First-principles data

FeSi-type RuSi, Ga$_{Si}$ defect; DFT-HSE06; transition level above valence band (0/-1) 0.01 eV; transition level below conduction band (0/-1) 0.75 eV
Mg$_{12}$InSn$_{3}$ in P4/mmm, neutral V$_{Mg}$ defect (site 5 of 5), 32-atom supercell; DFT-PBEsol (remark: doubtful); density of states within about 0.4 eV of the Fermi level 0.369 states/eV per atom
Sc$_{3}$PdPt$_{2}$Ga$_{3}$ in P$\bar{6}$2m; DFT-r2SCAN; field gradient Vzz (Sc) 2.45 ×10²¹ V/m²; field gradient's asymmetry (Sc) 0.11; quadrupole coupling size (Sc) 13.0 MHz; highest NQR line (Sc) 2.79 MHz; field gradient Vzz (Pd) 5.92 ×10²¹ V/m²; field gradient's asymmetry (Pd) 0.00
Sc$_{3}$CuZn in Cmcm; DFT-r2SCAN; resistivity times mean free path along worst axis 146 ×10⁻¹⁶ Ω m²
LiAu$_{2}$TaO$_{4}$ in C2/c; DFT-HSE06; theoretical band gap 2.1 eV
antifluorite K$_{2}$Se, As$_{Se}$ defect; r²SCAN, against HSE06's band edges; defect's donor level, below the conduction-band bottom 2.36 eV; defect's acceptor level, above the valence-band top 2.20 eV; defect's deepest level, from the nearer band edge 0.80 eV
Ti$_{3}$S$_{4}$ in P6$_{3}$/m, slab: large; DFT-r2SCAN (remark: −1.63 eV on another face); adsorption energy of OH by r2SCAN -1.90 eV
TiCoNiGa in F$\bar{4}$3m; DFT-r2SCAN; plasma frequency 3.08 eV; rms Fermi velocity 4.81 ×10⁵ m/s; resistivity times mean free path 25.6 ×10⁻¹⁶ Ω m²; spin polarisation of current 100 %
Y2Pt4Zn3Al in P-4m2; DFT-r2SCAN; absorption of a small sphere in water (400 to 700 nm) 24 μm²/μm³; absorption of a small sphere in water (700 to 1350 nm) 4.7 μm²/μm³
beta-Si$_{3}$N$_{4}$ in P6$_{3}$/m, Pd$_{i}$ defect; DD-RSH-CAM; transition level above valence band (+2/+1) 0.91 eV; transition level below conduction band (+2/+1) 6.00 eV; transition level above valence band (+1/0) 2.86 eV; transition level below conduction band (+1/0) 4.06 eV; transition level above valence band (0/-1) 6.07 eV; transition level below conduction band (0/-1) 0.85 eV
HfZrRu2N4 in P3m1; r²SCAN+D3(BJ) (remark: doubtful: it includes the strain energy of another functional's geometry); formation energy -0.7 eV per atom
LiAc$_{4}$AgO$_{8}$ in Cmmm; r²SCAN shifted to the HSE06 gap; refractive index at long wavelengths 2.12; electronic permittivity 4.51; refractive index at 589 nm 2.29; birefringence at long wavelengths 0.226; birefringence at 589 nm 0.280; onset of direct absorption at 1 per μm 2.19 eV
NbP(001) [I4$_{1}$md]/BN(110) [F$\bar{4}$3m] stack; r²SCAN+rVV10 with HSE06 band edges (remark: this method failed a lab check: a barrier's change between two metals on one substrate); electron barrier 3.05 eV; hole barrier 2.74 eV
Sc$_{2}$CoP in Amm2; DFT-r2SCAN; formation energy -1.0 eV per atom
SrLaGaO$_{4}$ in I4mm; DFT-r2SCAN; strongest infrared line 259 cm-1; strongest infrared line's intensity 2003 km/mol; total infrared intensity 5614 km/mol; highest polar longitudinal frequency 697 cm-1
AuSiAs in C2; DFT-r2SCAN; electron density of states mass 1.4 m_e; effective density of conduction states at 300 K 4e+19 per cm³; distance to the next conduction band 0.83 eV; hole mass 0.23 m_e; hole density of states mass 0.69 m_e; effective density of valence states at 300 K 1.4e+19 per cm³
film of a-La$_{0.7}$Ta$_{0.3}$O$_{1.8}$ on 4H-SiC; dielectric-dependent PBE0 (remark: a learned potential made the glass); theoretical insulator gap 5.670 eV
KNa$_{2}$Au$_{3}$SbP in R3m, under biaxial strain of -0.8% in the (0001) plane; DFT-PBEsol; lowest optical phonon at the zone centre (negative if imaginary) 41.71 cm⁻¹
BaMnF6 in R-3; r²SCAN+U; mean spins with what they induce (Mn) 3 μB
Cu$_{2}$Cd$_{0.375}$Zn$_{0.625}$GeS$_{4}$ in Pmn2$_{1}$, disordered solid solution; DFT-r2SCAN; mean nearest neighbour distances (Cd–S) 2.53 Å; mean nearest neighbour distances (Zn–S) 2.36 Å
β-Ga$_{2}$O$_{3}$/β-AlGaO$_{3}$ heterostructure (substrate: β-Ga$_{2}$O$_{3}$($\bar{2}$01)); a dielectric-dependent hybrid + spin-orbit coupling (remark: this method failed a lab check: barrier for holes); hole barrier from the first layer into the second 0.154 eV
ZrNbZn$_{4}$ in F$\bar{4}$3m; DFT-r2SCAN; mean Bader basin volume (Zr) 15.4 Å³; mean Bader basin volume (Nb) 18.5 Å³; mean Bader basin volume (Zn) 15.0 Å³
Mg5InGa in C2/c; DFT-r2SCAN; electrons per atom (filled shells, In 5s) 1.6; band centre from the Fermi level (filled shells, In 5s) -5.76 eV; electrons per atom (filled shells, In 5p) 3.5; band centre from the Fermi level (filled shells, In 5p) -2.59 eV; electrons per atom (filled shells, Ga 4s) 1.7; band centre from the Fermi level (filled shells, Ga 4s) -6.23 eV
Pnma NiGe(001) on R-3c Al2O3(01-12); r²SCAN+rVV10; shortest distance across 1.92 Å; interface dipole 0.77 eV